Simulation summary

At the r2SCAN+rVV10 level, the hexagonal YSi2 (10-10)/Gd3BiO3 (100) interface (remark: this method failed a lab check: work of separation) shows an ideal work of separation (W_sep) of 1.45 J/m². According to r2SCAN+rVV10, I41/amd YSi2(103) on P21 Te2O5(100) (remark: this method failed a lab check: work of separation) has an ideal work of separation (W_sep) of 3.00 J/m². According to r2SCAN+rVV10, the HfN (110)–Tl (0001) interface has a separation work of 1.81 J/m², a work of adhesion (limited to the metal's work of cohesion) of 0.94 J/m², an equilibrium wetting angle θeq of 0 ° and a film–substrate separation of 2.53 angstrom. According to r2SCAN+rVV10, the CdP2 (100)/AlInP2 (112) [zincblende (110)] interface has an ideal work of separation (W_sep) of 1.03 J/m², a shortest nearest-neighbor distance across the interface of 2.50 angstrom and an interface dipole of -0.67 eV. According to r2SCAN+rVV10, the AlN (11-20)/NaNO3 (10-11) interface, lattice match 2 has an ideal work of separation (W_sep) of 0.754 J/m², a shortest nearest-neighbor distance across the interface of 1.91 angstrom and an interface dipole of 1.08 eV. According to r2SCAN+rVV10, the Na2Te (110)/Zn2PN3 (100) interface has an ideal work of separation (W_sep) of 0.52 J/m², a shortest nearest-neighbor distance across the interface of 2.50 angstrom and an interface dipole of -0.46 eV. According to r2SCAN+rVV10, the SrMg2N2 (10-11)/hexagonal CdSe (11-20) interface has an ideal work of separation (W_sep) of 0.58 J/m², a shortest nearest-neighbor distance across the interface of 2.31 angstrom and an interface dipole of -1.87 eV. At the r2SCAN+rVV10 level, Fm-3m MgSe(100) on Fd-3m Ge(100) shows an ideal work of separation (W_sep) of 0.823 J/m², a shortest nearest-neighbor distance across the interface of 2.74 angstrom and an interface dipole of -1.09 eV.